strontium ruthenium oxide Sr7Ru6O21 [R3] by DFT-r2SCAN -> spin polarisation of current -100 %